Computed values

monoclinic GaSnSiN3 in Cc, monoclinic / DFT (LDA) / volume: 13 Å³/atom
(100)-oriented tetragonal SnZr8 surface in I4/mmm, tetragonal, Zr2Sn-terminated, with 3 Zr beneath / DFT-r2SCAN / work function: 3.5 eV
triclinic lutetium pyrogermanate in P-1, triclinic, Lu vacancy, site 2i at 0.23 0.45 0.24, in the growth that favours it most / r2SCAN with HSE06 band edges (remark: further charges may be stable) / formation energy with Fermi level at valence band top (charge -3): 10.50 eV
tetragonal AlRu2P in P4/mmm, tetragonal / DFT-r2SCAN / resistivity times mean free path along worst axis: 24.4 ×10⁻¹⁶ Ω m²
amorphous Zr44Hf25Ti25Ta6 oxide / r2SCAN+rVV10 (remark: a learned potential made the glass; this method failed its lab check; its conductivities tend to be low) / Allen-Feldman thermal conductivity (600 K): 1.10 W/(m K)
tetragonal AgTa8 in I4/mmm, tetragonal / DFT-PBEsol / density of states within about 0.2 eV of the Fermi level: 0.880 states/eV per atom / shear modulus (Hill average): 64.87 GPa / Young's modulus (Hill average): 175.7 GPa / elastic constant C11: 253.9 GPa / elastic constant C12: 187.3 GPa / elastic constant C13: 164.4 GPa
triclinic C10H28Cl4P4Si in P-1, triclinic / r2SCAN+rVV10 / bulk modulus: 11 GPa
trigonal TcFr2F6 in P-3m1, trigonal / r2SCAN shifted to the HSE06 gap / onset of direct absorption at 1 per μm: 4.54 eV / theoretical onset above band gap: 0.05 eV / onset of direct absorption at 10 per μm: 7.42 eV / direct absorption at 589 nm: 0.00 per μm / efficiency of an ideal solar cell 0.5 μm thick by direct absorption: 0.0 %
orthorhombic FeGeOS in Pca2_1, orthorhombic, at 300 K / DFT-r2SCAN / cubic forces at classical thermal displacements percent of harmonic: 22 / four phonon percent of heat carrying phonons scattering: 14 / tunnelling percent of conductivity: 12
hexagonal Cu3Rh in P-6m2, hexagonal / DFT (LDA) / volume: 12 Å³/atom
CaPdCuP2 in I-4m2 / DFT-r2SCAN / unscreened plasma energy of free electrons: 4.54 eV / least unscreened plasma energy over polarisations: 4.45 eV / lowest plasmon: 16.47 eV / sunlight absorbed by an opaque piece: 54 % / daylight through a 10 nm film: 36 % / width of hyperbolic range: 0.10 eV
tetragonal MgAg2SiTe4 in I-42m, tetragonal, Ag hopping between interstitial positions, ion charge: 1, path: the easiest / HSE06 on a learned potential's paths / migration barrier: 0.23 eV
cubic CoZr6Hf20C27 in Fm-3m, cubic / DFT-r2SCAN / density: 11.08 g/cm³ / energy above competing phases: 68 meV/atom / cohesive energy: 7.84 eV/atom / states at Fermi level: 0.14 per eV per atom
tetragonal MoGa2O6 in P4_2/mnm, tetragonal, temperature: 900, bands: hse06, carriers: holes, doping: 19 / AMSET without the carriers' screening of phonons (r2SCAN's bands fitted to HSE06's, with spin-orbit coupling) / mobility of holes at 900 K by AMSET: 1 cm²/(V s) / mobility of holes at 900 K by AMSET along the second-best axis: 1 cm²/(V s) / share of polar phonons in the pure crystal's scattering of holes at 900 K: 100 % / rate at which polar phonons scatter holes in the pure crystal at 900 K: 780.1 per ps / mobility with 10¹⁹ holes per cm³ at 900 K by AMSET: 1 cm²/(V s) / conductivity with 10¹⁹ holes per cm³ at 900 K by AMSET: 2 S/cm
C24H32O5 in P1 / r2SCAN+rVV10 / electrons per atom (filled shells, C 2p): 2.8 / band centre from the valence band top (filled shells, C 2p): -4.83 eV / electrons per atom (filled shells, H 1s): 0.7 / band centre from the valence band top (filled shells, H 1s): -5.23 eV / electrons per atom (filled shells, O 2p): 4.5 / band centre from the valence band top (filled shells, O 2p): -3.89 eV
orthorhombic MgP8N14 in Cmcm, orthorhombic / DFT-r2SCAN / energy above hull: 0.0 meV/atom / cohesive energy: 4.76 eV/atom / density: 3.16 g/cm³
ZnSeF in C2 / r2SCAN shifted to the HSE06 gap / refractive index at 589 nm (nearly perpendicular to the bc plane): 1.94 / refractive index at 589 nm (along b): 1.96 / refractive index at 589 nm (at 10° from c): 2.37
Ti4V2O9 in Cc / r2SCAN+U / highest phonon frequency: 678 cm-1 / highest longitudinal phonon frequency at gamma: 677 cm-1 / mean phonon frequency: 370 cm-1 / Debye temperature of the mean phonon frequency: 710 K / widest phonon gap: 0 cm-1 / zero point energy: 68.8 meV/atom
PbYMn2Te8 in Pmma / r2SCAN+rVV10 / formation energy: -0.6 eV/atom
tetragonal CuNi14Mo in P4/mmm, tetragonal / DFT-r2SCAN / resistivity times mean free path along worst axis: 17.4 ×10⁻¹⁶ Ω m² / spin polarisation of current: 32 %
C12H20N2O2S in P21 / r2SCAN+rVV10 / electron density of states mass: 6.2 m_e / effective density of conduction states at 300 K: 3.8e+20 per cm³ / distance to the next conduction band: 0.00 eV / hole mass: 9.0 m_e / hole density of states mass: 10 m_e / effective density of valence states at 300 K: 8e+20 per cm³
tetragonal SnTiO4 in I4_1md, tetragonal, Ti-site Al / r2SCAN with HSE06 band edges (remark: further charges may be stable) / zero phonon line (electron capture at charge 0): 2.88 eV / relaxation energy (electron capture at charge 0): 1.11 eV / mean phonon energy (electron capture at charge 0): 59 meV / lower bound on the Huang Rhys factor (electron capture at charge 0): 18.7 / classical barrier to nonradiative capture (electron capture at charge 0): 0.71 eV / emission peak if radiative (electron capture at charge 0): 1.78 eV
tetragonal VNbCu6Te8 in P-42m, tetragonal, vanadium vacancy / r2SCAN+rVV10 with HSE06 band edges (remark: further charges may be stable) / unpaired electrons (charge 0): 1 / unpaired electrons (charge -1): 2 / unpaired electrons (charge -2): 3
trigonal PuKCsBr6 in P-31c, trigonal / r2SCAN+rVV10 / magnetisation: 0.12 T